First-principles data

SrGaF5 (space group I4/m) by DFT (r2SCAN) -> energy above hull 25 meV/atom, cohesive energy 4.78 eV/atom, density 4.41 g/cm³
monoclinic GdRaCl5 (space group C2/c, #15) by r²SCAN+rVV10 -> energy above hull 0.0 meV/atom, cohesive energy 4.62 eV/atom, density 5.02 g/cm³, formation energy with spin-orbit coupling -2.833 eV/atom
BeTe (space group P42/mnm) by DFT (r2SCAN) -> energy above hull 70 meV/atom, cohesive energy 3.43 eV/atom, density 4.77 g/cm³, formation energy with spin-orbit coupling -0.384 eV/atom; vs measured: BeTe (F-43m): cohesive energy = 661 kJ/mol (heats of formation); BeTe (zincblende, F-43m): density = 5.09 g/cm³ (calculated density)
orthorhombic MoMnTeO6 (space group P2_12_12, #18) by r²SCAN+U+rVV10 -> energy above hull 22 meV/atom, density 5.19 g/cm³, formation energy with spin-orbit coupling -1.735 eV/atom
ErAcPdSe3 (space group P21/m) by r²SCAN+rVV10 (remark: 4f levels left out) -> energy above hull 32 meV/atom, density 8.31 g/cm³, formation energy with spin-orbit coupling -1.865 eV/atom
rhombohedral Au3K3Sb2 (space group R-3m, #166) by r²SCAN+rVV10 -> energy above hull 0.0 meV/atom, cohesive energy 2.98 eV/atom, density 6.71 g/cm³, formation energy with spin-orbit coupling -0.496 eV/atom
monoclinic C6H6N4 (space group P2_1/c, #14) by r²SCAN+rVV10 -> energy above hull 161 meV/atom, cohesive energy 5.00 eV/atom, density 1.48 g/cm³
tetragonal CaKCsBr4 (space group I4mm, #107) by r²SCAN+rVV10 -> energy above hull 53 meV/atom, cohesive energy 3.53 eV/atom, density 3.28 g/cm³
orthorhombic Tb2BaO4 (space group Pnma, #62) by DFT (r2SCAN) (remark: 4f levels left out) -> energy above hull 0.0 meV/atom, density 7.81 g/cm³
AcPaSi2O8 (space group I-4m2) by DFT (r2SCAN) -> energy above hull 75 meV/atom, cohesive energy 6.91 eV/atom, density 6.54 g/cm³, formation energy with spin-orbit coupling -3.418 eV/atom
tetragonal TiBaNa2O4 (space group I-42m, #121) by DFT (r2SCAN) -> energy above hull 7 meV/atom, cohesive energy 5.26 eV/atom, density 4.04 g/cm³
triclinic C14H8Br6 (space group P-1, #2) by r²SCAN+rVV10 -> energy above hull 163 meV/atom, cohesive energy 4.81 eV/atom, density 2.73 g/cm³
monoclinic C3H3NO2S2 (space group P2_1/c, #14) by r²SCAN+rVV10 -> energy above hull 550 meV/atom, cohesive energy 4.27 eV/atom, density 1.92 g/cm³
triclinic Si2C2H3Cl5 (space group P-1, #2) by r²SCAN+rVV10 -> energy above hull 32 meV/atom, cohesive energy 4.10 eV/atom, density 1.96 g/cm³
cubic strontium nitride fluoride (Sr2NF) (space group Fd-3m, #227) by DFT (r2SCAN) -> energy above hull 0.0 meV/atom, cohesive energy 4.38 eV/atom, density 4.59 g/cm³
cubic double perovskite strontium aluminum tantalate by DFT (r2SCAN) -> energy above hull 0.0 meV/atom, cohesive energy 6.59 eV/atom, density 6.74 g/cm³, formation energy with spin-orbit coupling -3.371 eV/atom
monoclinic InFe2Cl8 (space group Cm, #8) by r²SCAN+U+rVV10 -> energy above hull 109 meV/atom, density 2.93 g/cm³
monoclinic AuRbH2F8 (space group C2/m, #12) by r²SCAN+rVV10 -> energy above hull 38 meV/atom, cohesive energy 3.05 eV/atom, density 4.23 g/cm³, formation energy with spin-orbit coupling -1.701 eV/atom
monoclinic V2TiBaO8 (space group C2/m, #12) by DFT (r2SCAN) -> energy above hull 0.0 meV/atom, cohesive energy 6.21 eV/atom, density 3.74 g/cm³
Ba8AuBi5 (space group I-4) by r²SCAN+rVV10 -> energy above hull 11 meV/atom, cohesive energy 3.60 eV/atom, density 6.65 g/cm³, formation energy with spin-orbit coupling -1.126 eV/atom
tetragonal GaBe2CuSe4 (space group I-42m, #121) by DFT (r2SCAN) -> energy above hull 26 meV/atom, cohesive energy 3.79 eV/atom, density 5.00 g/cm³
monoclinic PuCdRb2Se4 (space group P2/m, #10) by r²SCAN+rVV10 -> energy above hull 49 meV/atom, cohesive energy 3.53 eV/atom, density 5.87 g/cm³, formation energy with spin-orbit coupling -1.351 eV/atom
rhombohedral MnZnTeSe (space group R3m, #160) by r²SCAN+rVV10 -> energy above hull 37 meV/atom, cohesive energy 3.28 eV/atom, density 5.13 g/cm³, formation energy with spin-orbit coupling -0.690 eV/atom
monoclinic PtCu2Y2Ba3O10 (space group C2/m, #12) by DFT (r2SCAN) -> energy above hull 0.0 meV/atom, cohesive energy 5.54 eV/atom, density 6.88 g/cm³, formation energy with spin-orbit coupling -2.417 eV/atom